First-principles data

| crystal | space group | functional | result |
|---|---|---|---|
| Ni(NH2SO3)2·4H2O | P-1 | r2SCAN+U+rVV10 | net magnetization 0.098 T |
| orthorhombic Ba3TiBi3 | No. 64 | r2SCAN+rVV10 | net magnetization 0.041 T; Fermi-level spin polarization 100 % |